Task: estimate the DFT-r2SCAN result for SrAc2H4S2 in No. 139.
Answer: u_rms,∥c(S, 298 K) 0.097 angstrom and square root of the mean-square displacement (MSD) of S along an axis normal to c at 298 K 0.084 angstrom

Q: What does DFT-r2SCAN give for Y2Ti4O11 in C2/c?
A: The RMS atomic displacement (Y, a axis, 298 K) is 0.080 angstrom, the rms displacement u_rms of Y along [010] at T = 298 K is 0.073 angstrom, the u_rms,∥c(Y, 298 K) is 0.072 angstrom, the RMS atomic displacement (Ti, a axis, 298 K) is 0.071 angstrom, the rms displacement u_rms of Ti along [010] at T = 298 K is 0.065 angstrom and the u_rms,∥c(Ti, 298 K) is 0.069 angstrom.

Task: estimate the r2SCAN+rVV10 result for Ba3Te2S in No. 164.
Answer: u_rms,∥c(Ba, 298 K) 0.108 angstrom, square root of the mean-square displacement (MSD) of Ba along an axis normal to c at 298 K 0.106 angstrom, u_rms,∥c(Te, 298 K) 0.107 angstrom, square root of the mean-square displacement (MSD) of Te along an axis normal to c at 298 K 0.109 angstrom, u_rms,∥c(S, 298 K) 0.114 angstrom and square root of the mean-square displacement (MSD) of S along an axis normal to c at 298 K 0.111 angstrom

Task: estimate the DFT-r2SCAN result for BaLaZrN3 in No. 11.
Answer: RMS atomic displacement (Ba, a axis, 298 K) 0.084 angstrom, rms displacement u_rms of Ba along [010] at T = 298 K 0.090 angstrom, u_rms,∥c(Ba, 298 K) 0.086 angstrom, RMS atomic displacement (La, a axis, 298 K) 0.078 angstrom, rms displacement u_rms of La along [010] at T = 298 K 0.071 angstrom and u_rms,∥c(La, 298 K) 0.072 angstrom

Task: estimate the r2SCAN+rVV10 result for Sr6N2Te3 in No. 167.
Answer: u_rms,∥c(Sr, 298 K) 0.101 angstrom, square root of the mean-square displacement (MSD) of Sr along an axis normal to c at 298 K 0.104 angstrom, u_rms,∥c(N, 298 K) 0.086 angstrom, square root of the mean-square displacement (MSD) of N along an axis normal to c at 298 K 0.100 angstrom, u_rms,∥c(Te, 298 K) 0.110 angstrom and square root of the mean-square displacement (MSD) of Te along an axis normal to c at 298 K 0.096 angstrom

Task: estimate the DFT-r2SCAN result for Ba2CuHgO4 in P4/mmm.
Answer: u_rms,∥c(Ba, 298 K) 0.085 angstrom, square root of the mean-square displacement (MSD) of Ba along an axis normal to c at 298 K 0.084 angstrom, u_rms,∥c(Cu, 298 K) 0.094 angstrom, square root of the mean-square displacement (MSD) of Cu along an axis normal to c at 298 K 0.065 angstrom, u_rms,∥c(Hg, 298 K) 0.101 angstrom and square root of the mean-square displacement (MSD) of Hg along an axis normal to c at 298 K 0.120 angstrom

Task: estimate the DFT-r2SCAN result for Ba2CaWN4 in No. 70.
Answer: RMS atomic displacement (Ba, a axis, 298 K) 0.101 angstrom, rms displacement u_rms of Ba along [010] at T = 298 K 0.090 angstrom, u_rms,∥c(Ba, 298 K) 0.114 angstrom, RMS atomic displacement (Ca, a axis, 298 K) 0.105 angstrom, rms displacement u_rms of Ca along [010] at T = 298 K 0.092 angstrom and u_rms,∥c(Ca, 298 K) 0.079 angstrom

Task: estimate the DFT-r2SCAN result for YCoC in P42/mmc.
Answer: u_rms,∥c(Y, 298 K) 0.065 angstrom, square root of the mean-square displacement (MSD) of Y along an axis normal to c at 298 K 0.074 angstrom, u_rms,∥c(Co, 298 K) 0.086 angstrom, square root of the mean-square displacement (MSD) of Co along an axis normal to c at 298 K 0.072 angstrom, u_rms,∥c(C, 298 K) 0.080 angstrom and square root of the mean-square displacement (MSD) of C along an axis normal to c at 298 K 0.070 angstrom